With r2SCAN, we obtain for the cadmium hafnium tin oxide Cd$_{4}$Hf$_{3}$SnO$_{12}$ [P$\bar{1}$] a unit-cell volume of 246.8 Å³ and a number of formula units Z of 1.
Calculations on the calcium manganese niobium oxide Ca$_{2}$MnNbO$_{6}$ [P2$_{1}$/c] with PBE+U yield a unit-cell volume (Z = 2) of 241.8 Å³ and a volume per atom of 12.09 Å³.
Calculations on Ga$_{6}$SSe$_{5}$ [Cm] with HSE06+D3(BJ) yield a unit-cell volume (24 atoms) of 557.2 Å³ and a volume per atom of 23.21 Å³.
Calculations on GeSSe [I2$_{1}$2$_{1}$2$_{1}$] with PET-OMAD-S (machine-learned potential) yield a unit-cell volume (Z = 4) of 298.6 Å³.
Calculations on magnesium metastannate (MgSnO$_{3}$) [P2$_{1}$/m] with SevenNet-0+D3(BJ) (machine-learned potential) yield a unit-cell volume of 138.5 Å³, a number of atoms in the cell of 10 and a volume per atom of 13.85 Å³.
With r2SCAN, we obtain for B$_{3}$Na$_{3}$O$_{8}$Si [P$\bar{4}$] a unit-cell volume (15 atoms) of 142.8 Å³.
Calculations on the hafnium tungsten oxide HfWO$_{5}$ [I4mm] with MACE-MPA-0 (machine-learned potential) yield a unit-cell volume of 279.5 Å³ and a number of atoms in the cell of 14.
With PBEsol, we obtain for Ti4WIn3 [P4/mmm] a unit-cell volume (8 atoms) of 142.4 Å³.
Calculations on the sodium lithium iron oxide Na$_{2}$LiFe$_{3}$O$_{6}$ [C2/m] with r2SCAN yield a unit-cell volume of 243.6 Å³ and a number of formula units Z of 2.
With r2SCAN+rVV10, we obtain for CrVO4-type vanadium(III) phosphate [Cmcm] a unit-cell volume of 253.2 Å³ and a number of formula units Z of 4.
With r2SCAN, we obtain for AsGa$_{4}$N$_{3}$ [P$\bar{4}$3m] a unit-cell volume (Z = 1) of 110.6 Å³.
With MACE-MPA-0 (machine-learned potential), we obtain for NdMn6Si5Ge [P6mm, no. 183] a unit-cell volume (13 atoms) of 179.7 Å³.